{"compound": "BaSi", "space_group": "Cmcm", "method": "PBEsol", "volume of the unit cell (8 atoms) [Å³]": 242.6, "volume per atom [Å³]": 30.33}
{"compound": "InCuSb2S5", "space_group": "Cmc21", "method": "r²SCAN", "volume of the conventional unit cell (36 atoms) [Å³]": 802.8, "volume per atom [Å³]": 22.30}